formula & symmetry & method & result \\
\hline
Ba6N3I2Cl & P-3m1 & r2SCAN+rVV10 & zz component of the I electric-field-gradient tensor in its principal axis system 14.2 ×10²¹ V/m²; EFG asymmetry (I) 0.00; size of the I NMR quadrupolar coupling C$_{Q}$ 237 MHz; highest NQR transition frequency for I 71.0 MHz; zz component of the Cl electric-field-gradient tensor in its principal axis system 0.80 ×10²¹ V/m²; EFG asymmetry (Cl) 0.00 \\
wurtzite beryllium selenide & - & r2SCAN & Pugh's ratio B/G 1.41; speed of sound (longitudinal) 6.03 km s⁻¹; transverse elastic wave velocity v$_{t}$ 3.64 km s⁻¹; average elastic wave velocity v$_{m}$ 4.02 km s⁻¹; Debye temperature θ$_{D}$ 464 K; minimum phonon thermal conductivity 1.1 W/mK \\